Computed values

Crystal & Symmetry & Method & Result \\
\hline
Sr$_{2}$BeO$_{3}$ & Cmce, No. 64 & r2SCAN+rVV10 & volume of the unit cell (Z = 8) 628.3 Å³ \\
rock-salt hafnium(IV) carbide & Fm$\bar{3}$m, No. 225 & PET-MAD-S 1.6 (machine-learned potential) & volume of the unit cell 100.0 Å³; number of atoms in the cell 8; volume per atom 12.50 Å³ \\
Pb$_{3}$Si$_{3}$N$_{8}$ & Pm, No. 6 & DFT (PBE) & volume of the unit cell (14 atoms) 200.0 Å³ \\
LaYS3 & P3m1 & MACE-MPA-0 (machine-learned potential) & volume of the unit cell (Z = 1) 127.0 Å³ \\
MgHgGa$_{2}$Al$_{2}$S$_{6}$Se$_{2}$ & P1, No. 1 & DFT (PBEsol) & volume of the unit cell 317.8 Å³; number of formula units Z 1 \\
BeZn$_{3}$Se$_{4}$ & P$\bar{4}$3m, No. 215 & PET-MAD-S 1.6 (machine-learned potential) & volume of the unit cell 169.8 Å³; number of formula units Z 1 \\
TaOs & Pnma, No. 62 & DFT (PBE) & volume of the unit cell 131.8 Å³; number of atoms in the cell 8 \\
B$_{2}$AlN$_{3}$ & P3m1, No. 156 & DFT (PBEsol) & volume of the unit cell 44.24 Å³; number of atoms in the cell 6 \\